formula, symmetry, theory, result
Ti5FeGe2, P-4m2, PBEsol, conventional cell volume (Z = 1) 115.3 Å³; volume per atom 14.41 Å³
RhAl3, Pm-3m, r2SCAN, cell volume 56.71 Å³; number of formula units Z 1
Rb2ZnSnTe4, I-42m, PBE0, volume of the conventional unit cell 580.0 Å³; number of formula units Z 2
TaTi3CN, Cm, r2SCAN, volume of the unit cell (12 atoms) 156.1 Å³
Zn2TeS, P-4m2, PBEsol, unit cell volume (4 atoms) 93.43 Å³
Ba2EuSbO6, Fm-3m, revPBE+D3, volume of the unit cell 622.0 Å³; number of formula units Z 4
Ni12AlBi3, P4/mmm, PBEsol, volume of the unit cell (Z = 1) 204.3 Å³
AuAgSn4, P4/mmm, PBEsol, unit cell volume 148.9 Å³; number of formula units Z 1